Computed values

## double perovskite Cs2AgAsCl6
r2SCAN with spin-orbit coupling results
valence-band-edge spin splitting calculated with r²SCAN: 0.000 meV
α_R (VBM, r2SCAN): 0.00 eV Å
spin splitting at the bottom of the conduction band with the r2SCAN meta-GGA: 0.000 meV
Rashba parameter at the conduction band minimum (r2SCAN): 0.00 eV Å
valley splitting energy at the top of the valence band with the r2SCAN meta-GGA: 0.000 meV

## rhombohedral CsPbF3 (cesium lead fluoride) in R3c
r2SCAN with spin-orbit coupling results
valence-band-edge spin splitting calculated with r²SCAN: 31 meV
α_R (VBM, r2SCAN): 0.41 eV Å
fraction of the valence-band-edge spin texture along a single axis (r2SCAN): 50 %
overall proportion of VBM spin polarization along one axis from r2SCAN: 50 %
spin splitting at the bottom of the conduction band with the r2SCAN meta-GGA: 324 meV

## cubic Hg3Te2I2 in I2_13
r2SCAN with spin-orbit coupling results
valence-band-edge spin splitting calculated with r²SCAN: 37 meV
spin splitting at the bottom of the conduction band with the r2SCAN meta-GGA: 3 meV
valley splitting energy at the top of the valence band with the r2SCAN meta-GGA: 37 meV

## monoclinic CsPdPtSe3 in C2/m
r2SCAN with spin-orbit coupling results
valence-band-edge spin splitting calculated with r²SCAN: 0.000 meV
α_R (VBM, r2SCAN): 0.00 eV Å
spin splitting at the bottom of the conduction band with the r2SCAN meta-GGA: 0.000 meV
Rashba parameter at the conduction band minimum (r2SCAN): 0.00 eV Å
valley splitting energy at the top of the valence band with the r2SCAN meta-GGA: 0.000 meV

## monoclinic PbNi(CN)4 in P2/c
r2SCAN with spin-orbit coupling results
valence-band-edge spin splitting calculated with r²SCAN: 0.000 meV
α_R (VBM, r2SCAN): 0.00 eV Å
spin splitting at the bottom of the conduction band with the r2SCAN meta-GGA: 0.000 meV
Rashba parameter at the conduction band minimum (r2SCAN): 0.00 eV Å
valley splitting energy at the top of the valence band with the r2SCAN meta-GGA: 0.000 meV

## AlGeTe in R-3m
r2SCAN with spin-orbit coupling results
valence-band-edge spin splitting calculated with r²SCAN: 0.000 meV
α_R (VBM, r2SCAN): 0.00 eV Å
spin splitting at the bottom of the conduction band with the r2SCAN meta-GGA: 0.000 meV
Rashba parameter at the conduction band minimum (r2SCAN): 0.00 eV Å
valley splitting energy at the top of the valence band with the r2SCAN meta-GGA: 0.000 meV

## tetragonal Tl2HgSnTe4 in I-42m
r2SCAN with spin-orbit coupling results
valence-band-edge spin splitting calculated with r²SCAN: 0.000 meV
α_R (VBM, r2SCAN): 0.06 eV Å
fraction of the valence-band-edge spin texture along a single axis (r2SCAN): 50 %
overall proportion of VBM spin polarization along one axis from r2SCAN: 50 %
spin splitting at the bottom of the conduction band with the r2SCAN meta-GGA: 3 meV

## orthorhombic K2Sn2BiAs in Pmn2_1
r2SCAN with spin-orbit coupling results
valence-band-edge spin splitting calculated with r²SCAN: 180 meV
fraction of the valence-band-edge spin texture along a single axis (r2SCAN): 99 %
overall proportion of VBM spin polarization along one axis from r2SCAN: 90 %
spin splitting at the bottom of the conduction band with the r2SCAN meta-GGA: 68 meV

## orthorhombic CdIBr in Pmc2_1
r2SCAN with spin-orbit coupling results
valence-band-edge spin splitting calculated with r²SCAN: 38 meV
α_R (VBM, r2SCAN): 0.38 eV Å
fraction of the valence-band-edge spin texture along a single axis (r2SCAN): 52 %
overall proportion of VBM spin polarization along one axis from r2SCAN: 52 %
spin splitting at the bottom of the conduction band with the r2SCAN meta-GGA: 12 meV